Calculated properties

crystal  space group  theory  remark  result
Zr4HfCrN6  C2/m, monoclinic  r2SCAN  another spin order may be lower  magnetic moment per formula unit 1.68 μB
RbLi3BeO3  Cmcm, orthorhombic  PBE  -  net moment 0.00 μB per formula unit
KNaPbPt2Ir4B7N7Te12  P3, trigonal  r2SCAN+rVV10  -  net magnetic moment 0.00 μB per formula unit
pyr-iron trifluoride  -  r2SCAN+U  -  total magnetic moment per formula unit 0.00 μB
Cs3Bi3NpSe8  R-3m, rhombohedral  r2SCAN+rVV10  -  magnetic moment per formula unit 0.00 μB
Ca6Sc2O9  P-3m1, trigonal  r2SCAN  -  magnetic moment 0.00 μB/formula unit
Ni5O8  C2/c, monoclinic  r2SCAN+U  -  total magnetic moment per formula unit 4.00 μB
Cu2MoO5  C2/m  r2SCAN+U  the magnetic order is undecided  magnetic moment per formula unit 1.00 μB